First-principles data

Compound	Space group	System	Method	Remark	Specific surface energy [J m⁻²]
CaAg	Cmcm, No. 63	(110) surface plane, Ag termination above Ca	DFT-r2SCAN	-	0.8
Ca2GaSbS5	Pnma, No. 62	(011) surface plane	r2SCAN+rVV10	-	0.3
HfCoSi	Pnma	(001) surface, ending in Co over Si	DFT-r2SCAN	-	2.5
MgTi2O4	Cmcm, No. 63	(001) surface plane	r2SCAN+rVV10	-	1.5
Cu16InB15S32	P-4, No. 81	(101) surface plane	DFT-r2SCAN	-	0.4
AgMg26Se26At	R3m, No. 160	(20-25) surface plane	DFT-r2SCAN	may be polar	0.7
Cd4Se3S	Pmn21, No. 31	(100) surface plane	DFT-r2SCAN	-	0.3
Fe2HfSi2	Pbcm, No. 57	(010) surface plane, 3.5 Å slab	vdW-DF-C09	doubtful: it includes the strain energy of another functional's geometry	2.9
HfVGe	I4/mmm, No. 139	(103) surface plane, half a layer of V termination above Ge	DFT-r2SCAN	-	2.5
ZrNb3Fe8	P3m1, No. 156	(01-11) surface plane	DFT-r2SCAN	-	2.6
gadolinium sesquioxide	R-3m, No. 166	(0001) surface plane	DFT-r2SCAN	-	0.3
MgRh5Zn4	P4/mmm, No. 123	(110) surface plane, 6.4 Å slab	DFT-PBEsol	-	1.9
ZrAuZn2	Fm-3m, No. 225	(311) surface plane	DFT-r2SCAN	perhaps lowered by a distortion	1.2
Ti2Mn3Si	P63/mmc, No. 194	(11-21) surface plane	DFT-r2SCAN	-	2.2
Fe2MnSi	F-43m, No. 216	(100) surface plane	DFT-r2SCAN	-	2.0
Ni3Os2Al6	Immm, No. 71	(001) surface plane, NSP calculation	DFT-r2SCAN	-	2.1